Computed values

We ran HSE06 hybrid DFT on monoclinic Ca₃CmTi₄O₁₂ in No. 6 and found that its theoretical spin-resolved band gap (one channel) is 4.18 eV. When rhombohedral K₆IrF₁₂ in No. 148 is calculated with HSE06 hybrid DFT, the theoretical spin-resolved band gap (one channel) is 2.05 eV. When Cs4KHg3F12 in Im-3m is calculated with HSE06 hybrid DFT, the theoretical spin-resolved band gap (one channel) is 4.30 eV. When Cs3LiMn2Br9 in P-3m1 is calculated with HSE06 hybrid DFT, the theoretical spin-resolved band gap (one channel) is 4.41 eV.